Simulation summary

r2SCAN gives Y2NbRh3 [R-3m] a N(E_F) of 0.47 per eV per atom.